First-principles data

MnMoN₂ [R3m, no. 160] was studied in DFT-r2SCAN, where its net magnetic moment per formula unit equals 0.00 μB.

MnCo₄ [P-1, no. 2] was studied in DFT-PBEsol (remark: another spin order may be lower), where its net magnetic moment per formula unit equals 9.22 μB.

Tl₂HgI₄ [P2₁, no. 4] was studied in DFT-r2SCAN, where its net magnetic moment per formula unit equals 0.00 μB.

B2 MnZn [Pm-3m] was studied in DFT-r2SCAN, where its net magnetic moment per formula unit equals 0.00 μB.

V₅SnB₂ [I4/mcm, no. 140] was studied in DFT-PBE, where its net magnetic moment per formula unit equals 0.00 μB.

Within r2SCAN+rVV10, HgBeSe₂ [I-42d, no. 122] is found to have a net magnetic moment per formula unit of 0.00 μB.

FeCo₃Pt₂ [P2/m, no. 10] was studied in DFT-r2SCAN (remark: another spin order may be lower), where its net magnetic moment per formula unit equals 9.67 μB.

Within r2SCAN+rVV10, HgBeS₂ [I-42d, no. 122] is found to have a net magnetic moment per formula unit of 0.00 μB.